zirconium vanadium hydride ZrV2H4 (I4_1/a) / GGA-PBE / net magnetic moment μ 0.00 μB/atom
rubidium palladium arsenide RbPd3As2 (C2/m) / r²SCAN+rVV10 / net magnetic moment μ 0.00 μB/atom